Calculations on holes in Mg2HfO4 [C2/m] with r2SCAN with spin–orbit coupling yield a maximum power factor divided by relaxation time at 300 K with a Seebeck coefficient magnitude of at least 100 μV/K of 8.0 ×10¹⁰ W/(m K² s). With r2SCAN with spin–orbit coupling, we obtain for electrons in Pt2SeS3 [C2/m] (remark: The undoped crystal's own electrons and holes change the coefficient by 10 μV/K or more up to 10¹⁸ per cm³ at 900 K, and the second set's often at heavier doping and lower temperature too. Those values hang on the gap, and on giving electrons and holes the same relaxation time. r2SCAN usually makes a gap too narrow. HSE06 gives these bands a gap of 1.45 eV) a maximum power factor divided by relaxation time at 300 K with a Seebeck coefficient magnitude of at least 100 μV/K of 21 ×10¹⁰ W/(m K² s). With r2SCAN with spin–orbit coupling, we obtain for hole carriers in AlCuO8S2 [C2/m, No. 12] (remark: The holes are so heavy that they may hop rather than move in bands, which the calculation assumes) a maximum PF/τ at 300 K of 5.3 ×10¹⁰ W/(m K² s), a maximum PF/τ at 600 K of 3.6 ×10¹⁰ W/(m K² s) and a maximum PF/τ at 900 K of 2.6 ×10¹⁰ W/(m K² s). Calculations on hole carriers in F8HfSn2 [C2/m, No. 12] with r2SCAN with spin–orbit coupling yield a maximum PF/τ at 300 K of 7.5 ×10¹⁰ W/(m K² s), a maximum PF/τ at 600 K of 19 ×10¹⁰ W/(m K² s) and a maximum PF/τ at 900 K of 23 ×10¹⁰ W/(m K² s). With r2SCAN with spin–orbit coupling, we obtain for hole carriers in AgP2S6Sc [P-31c, No. 163] a maximum PF/τ at 300 K of 17 ×10¹⁰ W/(m K² s), a maximum PF/τ at 600 K of 25 ×10¹⁰ W/(m K² s) and a maximum PF/τ at 900 K of 27 ×10¹⁰ W/(m K² s). Calculations on hole carriers in Ba2H6Pt [Cmce, No. 64] with r2SCAN with spin–orbit coupling yield a maximum PF/τ at 300 K of 88 ×10¹⁰ W/(m K² s), a maximum PF/τ at 600 K of 120 ×10¹⁰ W/(m K² s) and a maximum PF/τ at 900 K of 130 ×10¹⁰ W/(m K² s). With HSE06 with spin–orbit coupling, we obtain for electrons in Y2CF2 [P-3m1] a maximum PF/τ at 300 K of 12 ×10¹⁰ W/(m K² s), a maximum PF/τ at 600 K of 34 ×10¹⁰ W/(m K² s) and a maximum PF/τ at 900 K of 61 ×10¹⁰ W/(m K² s). Calculations on holes in BaCaAs2 [P-6m2] with HSE06 with spin–orbit coupling yield a maximum power factor divided by relaxation time at 300 K with a Seebeck coefficient magnitude of at least 100 μV/K of 3.2 ×10¹⁰ W/(m K² s) and a maximum power factor divided by relaxation time at 600 K with a Seebeck coefficient magnitude of at least 100 μV/K of 13 ×10¹⁰ W/(m K² s). Calculations on electrons in antiperovskite Sc3AlC [Pm-3m] with r2SCAN with spin–orbit coupling (remark: The undoped crystal's own electrons and holes change the coefficient by 10 μV/K or more up to 10²⁰ per cm³ at 300 K, up to 10²¹ at 600 K and up to 10²¹ at 900 K, and the second set's often at heavier doping and lower temperature too. Those values hang on the overlap, and on giving electrons and holes the same relaxation time. r2SCAN can close a real gap. HSE06 gives these bands no gap) yield a maximum PF/τ at 300 K of 4.0 ×10¹⁰ W/(m K² s), a maximum PF/τ at 600 K of 14 ×10¹⁰ W/(m K² s) and a maximum PF/τ at 900 K of 22 ×10¹⁰ W/(m K² s). With HSE06 with spin–orbit coupling, we obtain for hole carriers in SSe2Zr [P2_1/m, No. 11] a maximum PF/τ at 300 K of 14 ×10¹⁰ W/(m K² s), a maximum PF/τ at 600 K of 37 ×10¹⁰ W/(m K² s) and a maximum PF/τ at 900 K of 55 ×10¹⁰ W/(m K² s). With r2SCAN with spin–orbit coupling, we obtain for hole carriers in InSiTe3 [C2/m, No. 12] (remark: The undoped crystal's own electrons and holes change the coefficient by 10 μV/K or more up to 10¹⁸ per cm³ at 600 K and up to 10¹⁹ at 900 K, and the second set's often at heavier doping and lower temperature too. Those values, of which some even have their sign reversed, hang on the gap, and on giving electrons and holes the same relaxation time. r2SCAN usually makes a gap too narrow. HSE06 gives these bands a gap of 0.91 eV) a maximum PF/τ at 300 K of 11 ×10¹⁰ W/(m K² s), a maximum PF/τ at 600 K of 23 ×10¹⁰ W/(m K² s) and a maximum PF/τ at 900 K of 30 ×10¹⁰ W/(m K² s). Calculations on hole carriers in CaF7Nb [P2_1/m, No. 11] with HSE06 with spin–orbit coupling yield a maximum PF/τ at 300 K of 8.5 ×10¹⁰ W/(m K² s), a maximum PF/τ at 600 K of 14 ×10¹⁰ W/(m K² s) and a maximum PF/τ at 900 K of 16 ×10¹⁰ W/(m K² s). Calculations on electrons in Sr2Bi2O2Te3 [C2/m] with HSE06 with spin–orbit coupling yield a maximum PF/τ at 300 K of 25 ×10¹⁰ W/(m K² s) and a maximum PF/τ at 600 K of 54 ×10¹⁰ W/(m K² s). Calculations on hole carriers in As4BeCdGe2 [I-4, No. 82] with r2SCAN with spin–orbit coupling (remark: The undoped crystal's own electrons and holes change the coefficient by 10 μV/K or more up to 10¹⁸ per cm³ at 600 K and up to 10¹⁹ at 900 K, and the second set's often at heavier doping and lower temperature too. Those values hang on the gap, and on giving electrons and holes the same relaxation time. r2SCAN usually makes a gap too narrow. HSE06 gives these bands a gap of 0.91 eV) yield a maximum PF/τ at 300 K of 9.0 ×10¹⁰ W/(m K² s), a maximum PF/τ at 600 K of 33 ×10¹⁰ W/(m K² s) and a maximum PF/τ at 900 K of 63 ×10¹⁰ W/(m K² s). With HSE06 with spin–orbit coupling, we obtain for electrons in the conduction band of As2BeK4 [R-3m, No. 166] a maximum PF/τ at 300 K of 2.2 ×10¹⁰ W/(m K² s), a maximum PF/τ at 600 K of 6.0 ×10¹⁰ W/(m K² s) and a maximum PF/τ at 900 K of 11 ×10¹⁰ W/(m K² s). Calculations on electrons in CsNbN2 [Fd-3m] with HSE06 with spin–orbit coupling yield a maximum power factor divided by relaxation time at 600 K with a Seebeck coefficient magnitude of at least 100 μV/K of 15 ×10¹⁰ W/(m K² s).